Computed values

According to DFT-PBEsol, RbScS2O8 (P-3m1) has an ε(0) of 8.0.

According to r2SCAN+rVV10, a-HfSiOxNy (Hf:Si = 78:22, O:N = 50:50) (remark: a learned potential made the glass) has a k_min(300 K) in the Cahill-Pohl model of 0.96 W/(m K), a Cahill minimum lattice thermal conductivity κ_min at high temperature of 1.1 W/(m K), a longitudinal sound velocity of 5.11 km s⁻¹ and a shear sound velocity of 2.69 km s⁻¹.

According to hybrid DFT (HSE06), Cu3Au-type TiIr3 (-2% (111) biaxial strain) has a wavenumber of the lowest-lying optical phonon at the Brillouin zone centre (negative if imaginary) of 136.2 cm^-1.

According to DFT (r2SCAN), orthorhombic SnGe3Si6 (Imm2, orthorhombic) has a calculated bandgap energy of 0.26 eV.

According to DFT (r2SCAN), the (011) surface of LiGeTe2 (P-1) has a specific surface energy of 0.15 J/m².

According to r2SCAN shifted to the HSE06 gap, triclinic Na4P4O12·4H2O has a direct absorption onset at α = 1 μm⁻¹ of 7.66 eV, a calculated absorption onset relative to the band gap of 0.54 eV, a direct absorption onset at α = 10 μm⁻¹ of 8.87 eV, a direct absorption coefficient at 589 nm of 0.00 per μm and a limiting efficiency of a 0.5-micrometre-thick solar cell based on the direct absorption spectrum of 0.0 %.

According to DFT (r2SCAN), full-Heusler Rh2MnSb (Fm-3m, cubic) has a ratio of absorption cross-section to particle volume for a small sphere suspended in water at wavelengths of 400 to 700 nm of 13 μm²/μm³ and a ratio of absorption cross-section to particle volume for a small sphere suspended in water at wavelengths of 700 to 1350 nm of 11 μm²/μm³.

According to DFT (r2SCAN), tetragonal Ta4Nb4Rh (I4/mmm, tetragonal) has an unscreened plasma energy of the conduction electrons of 5.45 eV, a lowest bare plasma energy over all polarisations of 4.75 eV, a first (lowest) plasmon energy of 13.47 eV, a plasmonic quality factor −ε_1/ε_2 at 633 nm of 0.40, a solar absorptivity of the opaque material of 32 % and a luminous transmittance T_lum for a 10 nm thin film of 18 %.